Computed values

trigonal RuIrF₆ (P312, No. 149)
functional: r2SCAN meta-GGA
bulk modulus: 114 GPa

Pb2NbO2(SeO3)2Cl (P21), interstitial H, in the growth that favours it most
functional: r2SCAN with HSE06 band edges
formation energy with Fermi level in mid gap: 0.11 eV